DFT results

HfSnSe2Te2 [P-3m1] by rVV10 -> unit-cell volume (6 atoms) 174.9 Å³
Cd2OS [I-42d] by DFT-PBEsol -> volume of the unit cell (16 atoms) 318.0 Å³, volume per atom 19.88 Å³
Mg6La2Ge3 [P-62m] by DFT-r2SCAN -> unit cell volume 258.1 Å³, number of atoms in the cell 11
Rb4PCl [P-6m2] by DFT-PBEsol -> volume of the conventional unit cell 209.6 Å³, number of formula units Z 1
PtIr2 [P-3m1] by DFT (LDA) -> conventional cell volume 42.24 Å³, number of atoms in the cell 3, volume per atom 14.08 Å³
NiRu [P4/mmm] by PET-OMat-S (machine-learned potential) -> unit cell volume (2 atoms) 24.67 Å³
SrEuZnTe3 [Cmcm] by r2SCAN+rVV10 -> unit cell volume (24 atoms) 780.2 Å³, volume per atom 32.51 Å³
Al5InAs5P [Cm] by GFN1-xTB (tight binding) -> unit cell volume (Z = 2) 532.6 Å³